Computed values

formula & symmetry & functional & Sommerfeld coefficient [mJ/(mol K²)] \\
\hline
Li3Ga2 & R-3m & PBEsol with the coupling to phonons & 2.94 \\
ZnHgAg2 & P4/mmm & PBEsol with the coupling to phonons & 3.41 \\
Ag3O & P-31m & PBEsol with the coupling to phonons & 2.02 \\
Rb4RaSrAg2 & R3m & PBEsol with the coupling to phonons & 14.28 \\
RhLaSiH & P4/nmm & PBEsol with the coupling to phonons & 5.77 \\
SnZr2 & P4/nmm & PBEsol with the coupling to phonons & 6.56 \\
MgZn2-type Na2K & - & PBEsol with the coupling to phonons & 4.65 \\
SnThH & Cmcm & PBEsol with the coupling to phonons & 7.01 \\
Sr2RhPtH6 & Fm-3m & PBEsol with the coupling to phonons & 3.87 \\
HgAg2 & Immm & PBEsol with the coupling to phonons & 2.51 \\
Rh6ThYH2 & Fm-3m & PBEsol with the coupling to phonons & 20.08 \\
LaRhP & P63/mmc & PBEsol with the coupling to phonons & 17.29 \\
Nb2GeB2 & P-6m2 & PBEsol with the coupling to phonons & 6.38 \\
PdNa2H3 & Immm & PBEsol with the coupling to phonons & 2.26 \\
AlLi2 & Cmcm & PBEsol with the coupling to phonons & 2.47 \\
Li7Rh & Fm-3m & PBEsol with the coupling to phonons & 10.99 \\
CuAl2-type Ta2Ni & I4/mcm & PBEsol with the coupling to phonons & 11.33 \\
Rh6MgP4 & P-6m2 & PBEsol with the coupling to phonons & 14.44 \\
Cd2HgPd & I4/mmm & PBEsol with the coupling to phonons & 3.78 \\
Hg4Ir & Im-3m & PBEsol with the coupling to phonons & 7.90 \\
Lu2LiTe3 & Immm & PBEsol with the coupling to phonons & 6.06 \\
SrBeGe & P63/mmc & PBEsol with the coupling to phonons & 2.38 \\
InHgNb3Ti3 & P4mm & PBEsol with the coupling to phonons & 19.17 \\
Hf2SbTe & P-6m2 & PBEsol with the coupling to phonons & 12.07 \\
TiSiPo & P4/nmm & PBEsol with the coupling to phonons & 3.13 \\